[r²SCAN with the coupling to phonons] rock-salt titanium(III) nitride: electronic specific heat coefficient γ calculated with r2SCAN = 3.36 mJ/(mol K²); vs experiment: Sommerfeld coefficient = 3.3 mJ/(mol K²) (B1, low-temperature specific heat)